| Crystal | Symmetry | Method | Current spin polarization [%] |
|---|---|---|---|
| Ba7Ru4O15Cl2 | R-3m | r2SCAN | 100 |
| AgNiPdF6 | P4_2nm | r2SCAN+U | -100 |